Cs2CdH2Br6 (C2/m, No. 12) by r²SCAN+rVV10 shifted to the HSE06 gap => RI (long-wavelength limit) 1.80, clamped-ion dielectric permittivity ε(∞) 3.24, index of refraction n for 589 nm light 1.84, static electronic birefringence 0.097, Δn(589 nm) 0.107, constringence 28
Ba2TeSe2 (I4/mmm, No. 139) by r²SCAN+rVV10 shifted to the HSE06 gap => RI (long-wavelength limit) 2.64, clamped-ion dielectric permittivity ε(∞) 6.95, index of refraction n for 589 nm light 2.98, static electronic birefringence 0.859, Δn(589 nm) 1.337, direct optical absorption onset E_onset at 1 μm⁻¹ 2.54 eV
CaRu2O6 (P-31m, No. 162), (11-20) slab, 10.4 Å film by SCAN+rVV10 => conduction band minimum below the vacuum level 5.2 eV
ordered K0.5Li0.5BiF4 (P-1, No. 2) by r2SCAN meta-GGA => abs(CQ) for Li 0.318 MHz, frequency of the uppermost Li NQR line 0.160 MHz, electric field gradient Vzz at Bi -8.28 ×10²¹ V/m², EFG asymmetry parameter η at the Bi site 0.43, abs(CQ) for Bi 84.5 MHz, frequency of the uppermost Bi NQR line 13.9 MHz